## cubic MgAl₂O₄(111) on M'-type GdTaO₄(001)
r2SCAN+rVV10 results
work of separation: 2.65 J/m²
shortest distance across: 1.73 Å
interface dipole: -2.37 eV

## Os(0001) on TiC(001) (rock salt structure)
r2SCAN+rVV10 results
work of separation: 3.69 J/m²
work of adhesion (at most twice the metal's surface energy): 3.69 J/m²
contact angle: 89 degrees
spacing: 1.53 Å

## Nb(110) on TaN-ended Ta2N(10−11) (ε-Fe2N structure)
r2SCAN+rVV10 results
work of separation: 3.59 J/m²
work of adhesion (at most twice the metal's surface energy): 3.59 J/m²
contact angle: 63 degrees
spacing: 1.79 Å

## tetragonal K₂MgH₄(001) on orthorhombic BaCeO₃(010)
r2SCAN+rVV10 results
work of separation: 0.42 J/m²
shortest distance across: 2.66 Å
interface dipole: -0.10 eV

## I-4 ZnIn2Se4(100) on I-42m Cu2CdSnS4(001)
r2SCAN+rVV10 results
work of separation: 0.307 J/m²
shortest distance across: 2.48 Å
interface dipole: -0.486 eV

## I-42m V3S(100) on F-43m InAs(110)
r2SCAN+rVV10 results
remark: this method failed a lab check: work of separation
work of separation: 1.85 J/m²

## C2/m Ga2O3(100) on Fm-3m NiO(100)
r2SCAN+rVV10 results
work of separation: 2.15 J/m²
shortest distance across: 2.02 Å
interface dipole: 0.449 eV

## film of Ru(0001) on corundum-structured Al₂O₃(0001)
r2SCAN+rVV10 results
remark: this method failed a lab check: a work of adhesion's change between two substrates
work of separation: 1.29 J/m²
work of adhesion (at most twice the metal's surface energy): 1.29 J/m²
contact angle: 127 degrees